Simulation summary

Within r2SCAN, CuPd<sub>6</sub>FeMn<sub>2</sub> (space group No. 119) is found to have a maximum atomic magnetic moment μ<sub>max</sub> of 4.05 Bohr magnetons, a magnetic polarization J of 0.00 T, an unsigned degree of spin polarisation at E<sub>F</sub> of 0.0 % and an energy of the lowest non-ferromagnetic order relative to the ferromagnetic state of -111 meV per magnetic atom.
Co<sub>4</sub>MnSiB<sub>2</sub> (space group No. 140) was studied in r2SCAN, where its maximum atomic magnetic moment μ<sub>max</sub> equals 2.93 Bohr magnetons, its magnetic polarization J equals 0.00 T, its unsigned degree of spin polarisation at E<sub>F</sub> equals 0.0 % and its energy of the lowest non-ferromagnetic order relative to the ferromagnetic state equals -14 meV per magnetic atom.